r2SCAN+rVV10 gives Rb4CaCl6 (R-3c) a V/N of 31.8 Å³/atom.